1. Li4Ge9O20 (C2): r²SCAN cell volume V (Z = 2) 739.2 Å³
2. Sr2HfO4 (Pbam): r²SCAN cell volume V (14 atoms) 207.8 Å³, volume per atom 14.84 Å³
3. BaCd2Sb2 (Cmc2_1): PBE+D3 cell volume V (Z = 4) 656.0 Å³
4. NbN (I41md): PET-MAD-S 1.6+D3(BJ) (machine-learned potential) cell volume V 86.34 Å³, number of atoms in the cell 8
5. TiW2C2 (Immm): optB86b-vdW cell volume V 117.2 Å³, number of atoms in the cell 10
6. Ba2SrRuO5 (Immm): GGA-PBEsol cell volume V 280.1 Å³, number of formula units Z 2
7. MoNb2TaC4 (Pmm2): r²SCAN cell volume V 87.94 Å³, number of formula units Z 1, volume per atom 10.99 Å³
8. Fe6PtPd (P4/mmm): GGA-PBEsol cell volume V 99.03 Å³, number of atoms in the cell 8, volume per atom 12.38 Å³
9. Sc5GeSeS4 (C2/m): r²SCAN cell volume V 446.4 Å³, number of atoms in the cell 22
10. sodium chloride (NaCl): GGA-PBE cell volume V (Z = 4) 183.7 Å³
11. Zr3Ti3Te4 (Amm2): r2SCAN+D3(BJ)-ATM cell volume V 477.8 Å³, number of formula units Z 2
12. W2Be3Si (P4_332): r²SCAN cell volume V 261.8 Å³, number of formula units Z 4
13. Cd2SSe (P3m1): GGA-PBEsol cell volume V 105.1 Å³, number of formula units Z 1
14. Pb2SnTiO6 (Fm-3m): GGA-PBEsol cell volume V (Z = 4) 510.4 Å³
15. Mg2CuGeO4 (Cm): GGA-PBEsol cell volume V 164.5 Å³, number of atoms in the cell 16
16. Rb2SeF6 (Fm-3m): GGA-PBEsol cell volume V 648.6 Å³, number of formula units Z 4, volume per atom 18.02 Å³
17. TaNb5Te4 (P4mm): r2SCAN+rVV10 cell volume V 225.7 Å³, number of atoms in the cell 10, volume per atom 22.57 Å³
18. Cr6PSb5 (R32): SevenNet-l3i5 (machine-learned potential) cell volume V (hexagonal axes) 695.0 Å³, number of formula units Z 3
19. orthorhombic germanium selenide: vdW-DF-cx cell volume V (Z = 4) 179.4 Å³
20. terbium oxytelluride (Tb2O2Te) (I4/mmm): SevenNet-l3i5 (machine-learned potential) cell volume V (Z = 2) 196.5 Å³, volume per atom 19.65 Å³
21. KAc5Se8 (I-4): r2SCAN+rVV10 cell volume V 826.3 Å³, number of atoms in the cell 28
22. Ba3SrO3 (R3m): MACE-MPA-0 (machine-learned potential) cell volume V (hexagonal axes) 660.5 Å³, number of formula units Z 3
23. K2GaBO4 (F-43m): r2SCAN+SOC cell volume V 429.9 Å³, number of formula units Z 4
24. Zr6PdSe2 (P-62m): HSE cell volume V 178.9 Å³, number of formula units Z 1, volume per atom 19.88 Å³